Simulation summary

DyCr₂Si₂ in I4/mmm, tetragonal
functional: r²SCAN
largest local spin moment inside an atomic sphere, neglecting 4f moments: 2.87 μB

Ba₂TmCu₃O₆ in P4/mmm, tetragonal
functional: r2SCAN+U
largest local spin moment inside an atomic sphere, neglecting 4f moments: 0.59 μB